Simulation summary

Compound & Space group & Theory & Remark & Result \\
\hline
Pt$_{4}$Cu$_{7}$ & P1, #1 & r²SCAN & - & conventional cell volume 143.4 Å³; number of formula units Z 1; volume per atom 13.04 Å³ \\
RbInZr$_{2}$O$_{6}$ & I$\bar{4}$2m, #121 & LDA & - & volume of the unit cell 257.3 Å³; number of formula units Z 2 \\
HgZnTe2 & P-4m2 & Stillinger-Weber (force field) & - & conventional cell volume 123.7 Å³; number of atoms in the cell 4; volume per atom 30.92 Å³ \\
In3Sc2N5 & C2/m & PET-OMAD-S (machine-learned potential) & - & volume of the conventional unit cell 240.4 Å³; number of formula units Z 2; volume per atom 12.02 Å³ \\
Fe$_{3}$Se & Cmcm, #63 & SevenNet-0 (machine-learned potential) & doubtful: it relaxed to a cell whose proportions differ from the given one's by over 8% & conventional cell volume (16 atoms) 224.2 Å³ \\
Cd$_{2}$Hg$_{4}$Se$_{3}$S$_{3}$ & P1, #1 & Stillinger-Weber (force field) & - & unit cell volume (Z = 1) 317.5 Å³; volume per atom 26.45 Å³ \\
Tl2Pb2O3 & C2/c & r²SCAN & - & cell volume V 634.5 Å³; number of formula units Z 4; volume per atom 22.66 Å³ \\
Sc$_{6}$Se$_{2}$Te$_{7}$ & C2/m, #12 & r²SCAN+D3(BJ) & - & cell volume V (Z = 2) 866.5 Å³; volume per atom 28.88 Å³ \\
Th$_{3}$Co$_{13}$B$_{2}$ & P6/mmm, #191 & r²SCAN & - & conventional cell volume 236.9 Å³; number of formula units Z 1 \\
Rb$_{2}$Pt$_{3}$S$_{4}$ & Fddd, #70 & r²SCAN & - & unit cell volume 1827 Å³; number of atoms in the cell 72; volume per atom 25.37 Å³ \\
BaMn2P2O & P4/mmm & SevenNet-l3i5 (machine-learned potential) & - & conventional cell volume (6 atoms) 103.6 Å³ \\
Nb$_{3}$WMo$_{8}$ & Immm, #71 & GGA-PBEsol & - & unit-cell volume (24 atoms) 380.3 Å³ \\
Mo2AsP & P-6m2 & r²SCAN & - & conventional cell volume 60.99 Å³; number of formula units Z 1 \\
NaSr$_{2}$AlP$_{3}$ & C2/m, #12 & r²SCAN & - & conventional cell volume 1345 Å³; number of atoms in the cell 56 \\
Hg$_{4}$SSe$_{2}$Te & P$\bar{4}$m2, #115 & r²SCAN & - & unit cell volume 240.3 Å³; number of formula units Z 1; volume per atom 30.04 Å³ \\
Ta$_{2}$NiAl$_{3}$ & P6$_{3}$/mmc, #194 & LDA & - & unit-cell volume 170.0 Å³; number of atoms in the cell 12 \\